Computed values

r2SCAN+rVV10 with HSE06 band edges run on C6H5Cu2N5 (P2_1/c, #14), vacancy on the nitrogen sublattice, 4e site (0.36, 0.67, 0.88) (remark: further charges may be stable) finished: (0/-) defect level above the top of the valence band = 2.17 eV, (0/-) defect level below the bottom of the conduction band = 0.83 eV
HSE06 run on CdGeAsP (Cc, #9), indium-on-cadmium substitution (remark: further charges may be stable) finished: (+/0) defect level above the top of the valence band = 1.03 eV, (+/0) defect level below the bottom of the conduction band = 0.00 eV
r2SCAN with HSE06 band edges run on KZn4P3 (R-3m), P on Zn's site, site 6c at 0 0 0.41 (remark: further charges may be stable) finished: (3+/+) defect level above the top of the valence band = 0.17 eV, (3+/+) defect level below the bottom of the conduction band = 1.03 eV
DD-RSH-CAM run on β-BaZrF6, vacancy on the fluorine sublattice, Wyckoff 16o, x = 0.19, y = 0.13, z = 0.75 finished: (+/0) defect level above the top of the valence band = 10.53 eV, (+/0) defect level below the bottom of the conduction band = 1.95 eV, (0/-) defect level above the top of the valence band = 11.16 eV
DD-RSH-CAM run on MgCdSe2 (R3m, #160), lithium-on-magnesium substitution (remark: further charges may be stable) finished: (+/-) defect level above the top of the valence band = 0.64 eV, (+/-) defect level below the bottom of the conduction band = 2.38 eV
DD-RSH-CAM run on orthorhombic SrSnO3 (Pnma, #62), antimony-on-tin substitution (remark: further charges may be stable) finished: (+/0) defect level above the top of the valence band = 4.83 eV, (+/0) defect level below the bottom of the conduction band = 0.02 eV
r2SCAN with HSE06 band edges run on pectolite (NaCa2Si3O8(OH)), holmium-on-calcium substitution, Wyckoff 2i, at 0.36 0.42 0.15 in direct coordinates (remark: further charges may be stable; 4f levels left out) finished: (+/-) defect level above the top of the valence band = 6.17 eV, (+/-) defect level below the bottom of the conduction band = 0.59 eV
HSE06 run on InGa3N4 (Cm, #8), vacancy on the indium sublattice (remark: further charges may be stable) finished: (3+/2+) defect level above the top of the valence band = 0.95 eV, (3+/2+) defect level below the bottom of the conduction band = 1.23 eV, (2+/+) defect level above the top of the valence band = 1.12 eV, (2+/+) defect level below the bottom of the conduction band = 1.06 eV, (+/0) defect level above the top of the valence band = 1.14 eV, (+/0) defect level below the bottom of the conduction band = 1.04 eV